a photodiode's simulation (drift-diffusion, with HSE06's gap and AMSET on r2SCAN's bands) predicts that orthorhombic MgGeN2 (Pna2_1, #33) has a product of 3 dB bandwidth and QE of 0.00 GHz and a QE (λ = 355 nm) of 0.00 %.